[r²SCAN+rVV10 shifted to the HSE06 gap] Tl3BiSb2Te6 [C2/m, monoclinic]: refractive index at long wavelengths = 5.23, electronic permittivity = 27.4, refractive index at 589 nm = 6.72, birefringence at long wavelengths = 0.063, birefringence at 589 nm = 0.234, onset of direct absorption at 1 per μm = 0.86 eV
[r²SCAN+rVV10 shifted to the HSE06 gap] C5H12ClNO [P2_1/c, monoclinic]: refractive index at long wavelengths = 1.62, electronic permittivity = 2.62, refractive index at 589 nm = 1.63, birefringence at long wavelengths = 0.057, birefringence at 589 nm = 0.061, Abbe number = 63
[r²SCAN+rVV10 shifted to the HSE06 gap] GeTeSe [P1, triclinic]: refractive index at long wavelengths = 3.19, electronic permittivity = 10.2, refractive index at 589 nm = 3.56, birefringence at long wavelengths = 0.263, birefringence at 589 nm = 0.730, onset of direct absorption at 1 per μm = 1.00 eV
[r²SCAN+rVV10 shifted to the HSE06 gap] C6H8IN3O2 [P-1, triclinic]: refractive index at long wavelengths = 1.83, electronic permittivity = 3.36, refractive index at 589 nm = 1.91, birefringence at long wavelengths = 0.407, birefringence at 589 nm = 0.513, Abbe number = 13
[r²SCAN shifted to the HSE06 gap] Na3LiZr2Se6 [C2/m]: refractive index at long wavelengths = 2.63, electronic permittivity = 6.94, refractive index at 589 nm = 3.07, birefringence at long wavelengths = 0.227, birefringence at 589 nm = 0.463, onset of direct absorption at 1 per μm = 2.50 eV
[r²SCAN shifted to the HSE06 gap] K2AgAsO4 [I-4, tetragonal]: refractive index at long wavelengths = 1.71, electronic permittivity = 2.91, refractive index at 589 nm = 1.73, birefringence at long wavelengths = 0.018, birefringence at 589 nm = 0.020, Abbe number = 36
[r²SCAN+U shifted to the HSE06 gap] Mg6NiO8 [Fm-3m, cubic]: refractive index at long wavelengths = 1.95, electronic permittivity = 3.81, refractive index at 589 nm = 2.04, Abbe number = 13, onset of direct absorption at 1 per μm = 3.57 eV, calculated onset above band gap = 0.38 eV
[r²SCAN+rVV10 shifted to the HSE06 gap] BaMg2P2 [Fddd, orthorhombic]: refractive index at long wavelengths = 2.72, electronic permittivity = 7.40, refractive index at 589 nm = 3.11, birefringence at long wavelengths = 0.127, birefringence at 589 nm = 0.256, onset of direct absorption at 1 per μm = 1.81 eV